With r2SCAN, we obtain for Au₂PtY (I4/mmm) an interband ε2 at 0.5 eV of 25, an interband ε2 at 0.75 eV of 19, an interband ε2 at 1 eV of 11, an interband ε2 at 1.25 eV of 12, an interband ε2 at 1.5 eV of 16 and an interband ε2 at 2 eV of 22.
With r2SCAN, we obtain for AlAu₂Cu (C2/m) a Re εr at 633 nm wavelength of -9.8 and an imaginary dielectric function ε2(633 nm) of 11.
With r2SCAN, we obtain for YAu2Si2 (I4/mmm) a bulk modulus B0 of 127 GPa.
Calculations on electrons in the conduction band of HoNaS₂ (R3̄m) with HSE06 yield a largest ratio of power factor to scattering time at room temperature of 12 ×10¹⁰ W/(m K² s), a largest ratio of power factor to scattering time at 600 K of 34 ×10¹⁰ W/(m K² s) and a largest ratio of power factor to scattering time at 900 K of 61 ×10¹⁰ W/(m K² s).